First-principles data

formula  symmetry  theory  result
intermetallic Pd2Au2Zn  I4/mmm, #139  optB88-vdW  conventional cell volume (10 atoms) 159.7 Å³
ScAsS  P4/nmm, #129  r2SCAN  conventional cell volume 109.1 Å³; number of formula units Z 2; volume per atom 18.19 Å³
intermetallic Nb3Cu  Pm-3n, #223  AM05  conventional cell volume 129.0 Å³; number of formula units Z 2; volume per atom 16.13 Å³
Cd4Zn4STe7  Cm  MACE-MPA-0+D3(BJ) (machine-learned potential)  conventional cell volume 971.5 Å³; number of atoms in the cell 32
pyrite-type RhSe2  Pa-3  r2SCAN  conventional cell volume (12 atoms) 221.4 Å³
ordered Mg0.25Cd0.25Zn0.5O  I-42m, #121  MACE-MPA-0 (machine-learned potential)  conventional cell volume (16 atoms) 213.8 Å³; volume per atom 13.36 Å³
strontium beryllium iridium oxide (Sr2BeIrO6)  Fm-3m, #225  r2SCAN  conventional cell volume 443.6 Å³; number of formula units Z 4; volume per atom 11.09 Å³
hexagonal close-packed nickel  -  EAM (force field)  conventional cell volume (2 atoms) 21.98 Å³; volume per atom 10.99 Å³
AgIn3As2Te2  P-4m2, #115  PET-MAD-S 1.6 (machine-learned potential)  conventional cell volume 248.4 Å³; number of atoms in the cell 8
HfZr2SiO8  I-42m  MACE-MPA-0 (machine-learned potential)  conventional cell volume (24 atoms) 264.8 Å³
potassium ytterbium sulfide (KYbS2)  P63/mmc, #194  r2SCAN  conventional cell volume (8 atoms) 198.6 Å³
intermetallic ScZr3Al12  P4mm, #99  PBE  conventional cell volume 280.0 Å³; number of atoms in the cell 16
intermetallic MgAg5  P-62m, #189  r2SCAN  conventional cell volume (Z = 1) 104.5 Å³
Li2In2GeSe6  Cc, #9  HSE06+D3  conventional cell volume (44 atoms) 1071 Å³; volume per atom 24.35 Å³
B1 gallium phosphide  -  OFR2  conventional cell volume 132.7 Å³; number of atoms in the cell 8
intermetallic TiPd2  Fmmm, #69  PBEsol  conventional cell volume (Z = 4) 178.9 Å³